Calculated properties

Within anisotropic Eliashberg theory in PBEsol, rhombohedral CaN₂Nb in R3̄m is found to have a superconducting critical temperature Tc (anisotropic Migdal–Eliashberg) of 19.7 K.